NbHf$_4$C$_4$ (310) (space group I4/m, no. 87)
functional: r²SCAN
work function: 3.66 eV

YSbTe (102) (space group Pnma, no. 62)
functional: r²SCAN+rVV10
work function: 4.85 eV